Calculations on Cs3Sn2I2Br5 (I4/mmm) with r2SCAN+rVV10 yield an energy separation between the two highest valence bands of 0.38 eV.
With r2SCAN+rVV10, we obtain for rhombohedral Y2SnAt2 (R-3m) an energy separation between the two highest valence bands of 0.00 eV.
Calculations on triclinic C16H11N2OP (P-1) with r2SCAN+rVV10 yield an energy separation between the two highest valence bands of 0.00 eV.
Calculations on triclinic KYGe2Br8 (P-1) with r2SCAN+rVV10 yield an energy separation between the two highest valence bands of 0.01 eV.
With r2SCAN meta-GGA, we obtain for rhombohedral BaZrO3 (R-3c) an energy separation between the two highest valence bands of 0.00 eV.
Calculations on monoclinic MgGe2O5 (C2/c) with r2SCAN meta-GGA yield an energy separation between the two highest valence bands of 0.10 eV.
With r2SCAN meta-GGA, we obtain for K2SbCl3F2 (P212121) an energy separation between the two highest valence bands of 0.00 eV.
With r2SCAN+rVV10, we obtain for Cs4ZnP2 (R-3m) an energy separation between the two highest valence bands of 0.21 eV.